{"formula": "cubic Tl2CuCrBr6", "sg": "Fm-3m", "xc": "r²SCAN+U+rVV10", "main component V_zz of the EFG tensor at Tl [×10²¹ V/m²]": -0.194, "EFG asymmetry (Tl)": 0.00, "main component V_zz of the EFG tensor at Cu [×10²¹ V/m²]": 0.64, "EFG asymmetry (Cu)": 0.00, "modulus of the copper nuclear quadrupole coupling e²Qq/h [MHz]": 3.40, "highest-frequency Cu NQR line [MHz]": 1.70}
{"formula": "monoclinic RaPd2S4", "sg": "P2_1/m", "xc": "r²SCAN shifted to the HSE06 gap", "static index of refraction (electronic only)": 2.85, "high-frequency relative permittivity": 8.13, "n at 589 nm": 3.52, "long-wavelength refractive-index anisotropy": 0.186, "optical birefringence at 589 nm": 0.547, "energy at which direct absorption first reaches 1 per micrometre [eV]": 2.09}
{"formula": "orthorhombic TaRuAl", "sg": "Cmcm", "xc": "TM", "remark": "doubtful: it includes the strain energy of another functional's geometry", "E_f [eV/atom]": -0.39}
{"formula": "trigonal Zr2Sn3S10", "sg": "P-3m1", "case": "neutral tin vacancy defect (site 1 of 2), 45 atoms per supercell, pure elements as reference", "xc": "PET-MAD-S 1.6+D3(BJ) (machine-learned potential)", "ΔE_f [eV]": 3.39}